- C8H12O5 (P-1): r²SCAN+rVV10 electron density of states mass 9.1 m_e, effective density of conduction states at 300 K 6.8e+20 per cm³, distance to the next conduction band 0.11 eV, hole mass 11 m_e, hole density of states mass 11 m_e, effective density of valence states at 300 K 9.4e+20 per cm³
- PuY2Na3Te6 (C2/m): r²SCAN+rVV10 electron density of states mass 12 m_e, effective density of conduction states at 300 K 1e+21 per cm³, distance to the next conduction band of its spin 0.00 eV, hole mass 1.3 m_e, hole density of states mass 1.3 m_e, effective density of valence states at 300 K 3.8e+19 per cm³
- Ag2CsSbCl6 (R3): r²SCAN+rVV10 electron density of states mass 3.1 m_e, effective density of conduction states at 300 K 1.4e+20 per cm³, distance to the next conduction band 0.22 eV, hole mass 1.8 m_e, hole density of states mass 6.5 m_e, effective density of valence states at 300 K 4.2e+20 per cm³
- Na2S2O7 (P-1): r2SCAN meta-GGA electron density of states mass 0.58 m_e, effective density of conduction states at 300 K 1.1e+19 per cm³, distance to the next conduction band 1.20 eV, hole mass 9.9 m_e, hole density of states mass 7.7 m_e, effective density of valence states at 300 K 5.4e+20 per cm³
- K2CsBr3 (P-3m1): r²SCAN+rVV10 electron density of states mass 0.39 m_e, effective density of conduction states at 300 K 6.1e+18 per cm³, distance to the next conduction band 1.23 eV, hole mass 3.7 m_e, hole density of states mass 4.3 m_e, effective density of valence states at 300 K 2.2e+20 per cm³
- HfCa6O8 (Fm-3m): r2SCAN meta-GGA electron density of states mass 1.7 m_e, effective density of conduction states at 300 K 5.4e+19 per cm³, distance to the next conduction band 0.00 eV, hole mass 3.8 m_e, hole density of states mass 8.5 m_e, effective density of valence states at 300 K 6.2e+20 per cm³
- MnIn2IO8 (Cmmm): r2SCAN meta-GGA electron density of states mass 0.37 m_e, effective density of conduction states at 300 K 5.8e+18 per cm³, distance to the next conduction band of its spin 0.80 eV, hole mass 9.5 m_e, hole density of states mass 8.5 m_e, effective density of valence states at 300 K 6.2e+20 per cm³
- K2SrPuF8 (I-4m2): r2SCAN meta-GGA electron density of states mass 28 m_e, effective density of conduction states at 300 K 3.6e+21 per cm³, distance to the next conduction band of its spin 0.00 eV, distance to the conduction bottom of the other spin 1.10 eV, hole mass 35 m_e, hole density of states mass 15 m_e
- C11H17NO3 (P1): r²SCAN+rVV10 electron density of states mass 8.6 m_e, effective density of conduction states at 300 K 6.3e+20 per cm³, distance to the next conduction band 1.12 eV, hole mass 7.1 m_e, hole density of states mass 7.9 m_e, effective density of valence states at 300 K 5.6e+20 per cm³
- Fe9P8O32 (P-1): r²SCAN+U electron density of states mass 11 m_e, effective density of conduction states at 300 K 9.4e+20 per cm³, distance to the next conduction band of its spin 0.00 eV, distance to the conduction bottom of the other spin 0.06 eV, hole density of states mass 14 m_e, effective density of valence states at 300 K 1.3e+21 per cm³
- AuSbOS (P21): r2SCAN meta-GGA electron density of states mass 1.2 m_e, effective density of conduction states at 300 K 3.5e+19 per cm³, distance to the next conduction band 0.22 eV, hole mass 3.4 m_e, hole density of states mass 5.3 m_e, effective density of valence states at 300 K 3.1e+20 per cm³
- Mg7Sr6H26 (C2/m): r2SCAN meta-GGA electron density of states mass 1.9 m_e, effective density of conduction states at 300 K 6.5e+19 per cm³, distance to the next conduction band 0.14 eV, hole mass 1.9 m_e, hole density of states mass 4.1 m_e, effective density of valence states at 300 K 2.1e+20 per cm³